Crystal & Space group & Functional & Remark & Result \\
\hline
Ga & Cmcm, no. 63 & r2SCAN & - & volume of the unit cell (4 atoms) 72.29 Å³ \\
CdGa2O4 & P-42m & MACE-MPA-0 (machine-learned potential) & - & cell volume V (7 atoms) 102.9 Å³ \\
Ba2V2Se2OF2 & I4/mmm & LDA & not the ground state; doubtful: it relaxed to a cell whose proportions differ from the given one's by over 8% & volume of the unit cell 306.2 Å³; number of formula units Z 2 \\
ScCoSn & Pnma & r2SCAN & - & conventional cell volume 222.4 Å³; number of atoms in the cell 12 \\
ZnCrO$_{4}$ & C2/m, no. 12 & r2SCAN & - & unit cell volume (Z = 8) 588.0 Å³ \\
CsRbK2Ca4Sb4 & I4mm & r2SCAN & - & unit cell volume 985.3 Å³; number of atoms in the cell 24; volume per atom 41.05 Å³ \\
zinc-blende GaSb & F-43m & PBEsol+D3(BJ) & - & conventional cell volume (Z = 4) 220.4 Å³ \\
Y$_{2}$Mn$_{3}$P$_{4}$ & Cmc2$_{1}$, no. 36 & r²SCAN+rVV10 & - & volume of the conventional unit cell (36 atoms) 718.2 Å³ \\
PbCdSnS$_{3}$ & P3m1, no. 156 & HSE06 & - & conventional cell volume (6 atoms) 142.5 Å³; volume per atom 23.75 Å³ \\
Zr$_{2}$CoCuGe$_{2}$ & Pmc2$_{1}$, no. 26 & r2SCAN & - & unit cell volume 190.9 Å³; number of atoms in the cell 12 \\
Ga$_{2}$Al$_{3}$N$_{5}$ & C2/m, no. 12 & PBEsol & - & cell volume 175.2 Å³; number of formula units Z 2; volume per atom 8.760 Å³ \\
hexagonal Laves phase CaMg$_{2}$ & - & r2SCAN & - & unit-cell volume 339.1 Å³; number of formula units Z 4 \\
TmFePd$_{6}$ & Fm-3m, no. 225 & r2SCAN & - & volume of the unit cell 496.6 Å³; number of atoms in the cell 32 \\
Ca$_{2}$TiO$_{4}$ & I4/mmm, no. 139 & rigid-ion Morse (force field) & - & cell volume 174.0 Å³; number of atoms in the cell 14; volume per atom 12.43 Å³ \\
Rb$_{2}$Sc$_{2}$Bi$_{2}$S & I4/mmm, no. 139 & PET-OMat-S (machine-learned potential) & - & unit cell volume 477.0 Å³; number of atoms in the cell 14; volume per atom 34.07 Å³ \\
C$_{6}$H$_{5}$O$_{3}$N & P2$_{1}$/m, no. 11 & r²SCAN+rVV10 & - & unit cell volume (Z = 2) 283.2 Å³ \\
hexagonal Mg$_{2}$Ni & - & r2SCAN & - & unit cell volume 301.0 Å³; number of formula units Z 6 \\
Mg$_{2}$Ga$_{2}$O$_{5}$ & R3m, no. 160 & r2SCAN & - & unit cell volume (hexagonal axes, Z = 3) 293.5 Å³ \\
Rb2NpI5Cl & I4mm & r²SCAN+rVV10 & - & volume of the conventional unit cell (Z = 2) 764.6 Å³ \\
GdPt$_{2}$Si$_{2}$ & I4/mmm, no. 139 & MACE-MPA-0 (machine-learned potential) & - & volume of the unit cell 174.6 Å³; number of formula units Z 2 \\
Tl2ReCl2Br4 & C2/m & r2SCAN & not the ground state & unit-cell volume 538.7 Å³; number of formula units Z 2 \\
β-CoAl & - & PBE & - & unit-cell volume (2 atoms) 23.17 Å³; volume per atom 11.59 Å³ \\
LaCu2GaGe & I4mm & r2SCAN & - & cell volume V (Z = 2) 182.2 Å³ \\
Ni$_{2}$AgCuAl$_{4}$ & Pmm2, no. 25 & PET-OMat-S (machine-learned potential) & - & unit cell volume 110.3 Å³; number of atoms in the cell 8 \\